First-principles data

At the HSE06 level, rhombohedral LiLa2TaO6 (R-3, no. 148) shows a calculated least direct gap of 5.86 eV, a density of 7.36 g/cm³ and an energy above competing phases of 35 meV/atom.